Hg2MgZnSe4 (Fmm2) by DFT (LDA) (remark: doubtful: it includes the strain energy of another functional's geometry) -> configurational energy (I4̄ ordering taken as zero) 2.514 meV/atom